{"formula": "La2Sc2Ge2N", "sg": "I4/mmm", "xc": "r²SCAN", "volume dependence of the magnetic moment, ∂ln m/∂ln V": 0.78, "modulus of hydrostatic compression [GPa]": 82.6}
{"formula": "MoVS3Te", "sg": "P-6m2", "xc": "PBEsol+DMFT", "maximum long-time d-shell magnetic moment in the paramagnetic phase [Bohr magnetons]": 0.539, "max. instantaneous d moment [Bohr magnetons]": 1.832}
{"formula": "Tl5Al3Se8", "sg": "P-42m", "xc": "r²SCAN+rVV10", "minimum aluminum–selenium bond distance d_min [angstrom]": 2.42, "minimum thallium–selenium bond distance d_min [angstrom]": 2.66, "NN Tl–Tl separation [angstrom]": 3.26}
{"formula": "tetragonal TiAl3(001)/orthorhombic Gd3NbO7(010)", "xc": "r²SCAN+rVV10 with HSE06 band edges", "remark": "this method failed a lab check: a barrier's change between two metals on one substrate; 4f levels left out", "n-type barrier height [eV]": 1.33, "p-type barrier height [eV]": 2.93}
{"formula": "SrTi4(PO4)6", "sg": "R-3", "xc": "r²SCAN", "single-axis rms displacement u_rms (Sr, 298 K) [angstrom]": 0.168, "single-axis rms displacement u_rms (Ti, 298 K) [angstrom]": 0.068, "single-axis rms displacement u_rms (P, 298 K) [angstrom]": 0.069, "single-axis rms displacement u_rms (O, 298 K) [angstrom]": 0.103}
{"formula": "FeSbSe", "sg": "P2_1/c", "xc": "r²SCAN", "average net Bader charge per Fe atom [e]": 0.25, "average net Bader charge per Sb atom [e]": 0.30, "average net Bader charge per Se atom [e]": -0.55}
{"formula": "Ba2CaMg", "sg": "Imm2", "xc": "r²SCAN", "volume [Å³ per atom]": 48.1}
{"formula": "Ca2CrO4Cl", "sg": "Pbcm", "xc": "r²SCAN+U", "elastic constant C11 [GPa]": 112, "elastic constant C12 [GPa]": 35.1, "elastic constant C13 [GPa]": 21.4, "elastic constant C22 [GPa]": 142, "elastic constant C23 [GPa]": 40.9, "elastic constant C33 [GPa]": 130}
{"formula": "ZnSc3N2", "sg": "P6_3/mmc", "xc": "r²SCAN", "maximum atomic magnetic moment μ_max [Bohr magnetons]": 0.03, "saturation magnetic polarisation Js [T]": 0.02, "magnitude of the spin polarisation P at the Fermi energy [%]": 27}
{"formula": "zinc-blende ZnSe", "case": "+0.75% uniaxial strain along [110]", "xc": "PBEsol", "lowest optical phonon frequency at Γ (imaginary shown as negative) [cm⁻¹]": 207.2}
{"formula": "silver orthoborate", "sg": "R-3c", "xc": "r²SCAN+SOC", "remark": "The undoped crystal's own electrons and holes change the coefficient by 10 μV/K or more up to 10¹⁸ per cm³ at 900 K, and the second set's often at heavier doping and lower temperature too. Those values hang on the gap, and on giving electrons and holes the same relaxation time. r2SCAN usually makes a gap too narrow. HSE06 gives these bands a gap of 2.20 eV", "ratio of electrical conductivity to relaxation time at 900 K without doping [×10¹⁸ per Ω m s]": 0.0096}
{"formula": "NbMo6S8", "sg": "R-3", "case": "double counting: fixed, bands: pbesol, kelvin: 600", "xc": "PBEsol+DMFT at 600 K with a fixed double counting", "minimum of the magnetic-ion character at the VBM and at the CBM (DMFT, 0 if gapless or if the gap is set by a wide band) [%]": 0.00}
{"formula": "Sc5Zn2Sb", "sg": "I4/mcm", "xc": "r²SCAN+rVV10", "ΔEf [eV per atom]": -0.54}
{"formula": "CoGaTeO6", "sg": "P4_2nm", "xc": "r²SCAN+U", "max. polar LO freq. [cm⁻¹]": 787}
{"formula": "magnesium carbonate", "sg": "P321", "case": "-1% uniaxial strain along [0001]", "measured": "unstrained MgCO3 (trigonal): refractive index = 1.7 (at 589 nm, higher of two listed values)", "xc": "G0W0+BSE", "binding energy of the first direct exciton [eV]": 2.999, "lowest bright exciton energy [eV]": 7.234, "refractive index at 589 nm including excitonic effects": 1.650}
{"formula": "La2Mn2Se5", "sg": "Ima2", "xc": "r²SCAN+rVV10", "electron effective mass along b [m0]": 0.58, "electron effective mass me* along the a direction [m0]": 1.0}
{"formula": "AgCd2GaS4", "sg": "Pmn2_1", "xc": "HSE06+D3", "ΔEf [eV per atom]": -0.69}
{"formula": "Ta6CrAl", "sg": "Pm-3", "xc": "r²SCAN", "imaginary part of the interband dielectric function at 3 eV": 16, "imaginary part of the interband dielectric function at 5 eV": 11}
{"formula": "yttrium fluoride", "sg": "P-3c1", "case": "Hf_{Y} defect", "xc": "r²SCAN with HSE06 band edges", "remark": "further charges may be stable", "zero-phonon line energy E_ZPL for capture of a hole by the defect with charge 0 [eV]": 8.13, "relaxation energy for hole capture in charge state 0 [eV]": 2.01, "average phonon energy for hole capture in charge state 0 [meV]": 43, "lower limit on the Huang–Rhys factor for hole capture by a center of charge 0": 46.8, "ΔEb (classical, nonradiative hole capture, q = 0) [eV]": 4.64, "peak photon energy emitted if hole capture by the 0 charge state is radiative [eV]": 6.12}
{"formula": "In2WO6", "sg": "P2_12_12_1", "xc": "r²SCAN", "average electron effective mass [m0]": 2.10}
{"formula": "Sc2RuCu", "sg": "Fm-3m", "xc": "r²SCAN", "imaginary part of the interband dielectric function at 3 eV": 12, "imaginary part of the interband dielectric function at 5 eV": 9.4}
{"formula": "AgMnNpS4", "sg": "Imma", "xc": "r²SCAN", "calculated E_gap [eV]": 0.00}
{"formula": "L12 TiPt3", "sg": "Pm-3m", "case": "-2% uniaxial strain along [111]", "xc": "PBEsol", "lowest optical phonon frequency at Γ (imaginary shown as negative) [cm⁻¹]": 101.8}
{"formula": "CsCl-type TbMg(110)/cubic BeSe(110) interface", "xc": "r²SCAN+rVV10", "shortest film–substrate distance [angstrom]": 2.80, "interfacial dipole energy [eV]": -0.180}
{"formula": "La3Pd4In7", "sg": "C2/m", "xc": "r²SCAN", "volume [Å³ per atom]": 23.3}
{"formula": "Zr11Co4Ga9", "sg": "Cmmm", "xc": "r²SCAN", "zz component of the Co electric-field-gradient tensor in its principal axis system [×10²¹ V/m²]": 6.11, "EFG asymmetry parameter η at the Co site": 0.20, "magnitude of e²qQ/h at the Co site [MHz]": 62.1, "maximum cobalt nuclear quadrupole resonance (NQR) frequency [MHz]": 13.3}
{"formula": "AgRuO3", "sg": "Pmmm", "case": "99Ru Mössbauer resonance", "xc": "r²SCAN", "chemical isomer shift of Ru relative to ruthenium metal [mm/s]": -0.07, "quadrupole coupling eQV_zz at the Ru site [mm/s]": -0.08, "zz component of the Ru electric-field-gradient tensor in its principal axis system [×10²¹ V/m²]": -1.01, "EFG asymmetry parameter η at the Ru site": 0.48}
{"formula": "Y2Ru3Ni", "sg": "R-3m", "xc": "PBEsol", "ΔEf [eV per atom]": -0.33}
{"formula": "Ni2RuWRe2O11F", "sg": "P-1", "xc": "r²SCAN", "volume [Å³ per atom]": 10.6}
{"formula": "UFe4Si4", "sg": "I4/m", "case": "+3.6% biaxial strain in the (001) plane", "xc": "MS0", "remark": "not the ground state", "net magnetic moment μ [μB/atom]": 0.39}
{"formula": "clinopyroxene MgGeO3", "sg": "C2/c", "case": "electrons", "xc": "r²SCAN+SOC", "thermoelectric power (TEP) at 600 K with doping of 1e+18 per cubic centimetre [μV K⁻¹]": -460, "thermoelectric power (TEP) at 600 K with doping of 1e+19 per cubic centimetre [μV K⁻¹]": -266, "thermoelectric power (TEP) at 600 K with doping of 1e+20 per cubic centimetre [μV K⁻¹]": -102}
{"formula": "AuInSn", "sg": "F-43m", "xc": "r²SCAN", "ΔEf [eV per atom]": -0.19}